Simulation summary

Rh3Cu5 (R-3m) was studied in r2SCAN, where its Rh-site Vzz equals 4.30 ×10²¹ V/m² and its rhodium electric field gradient (EFG) asymmetry parameter equals 0.53.